Measurements on I (orthorhombic, 293 K) yield a heat capacity of 3.33 k_B per atom.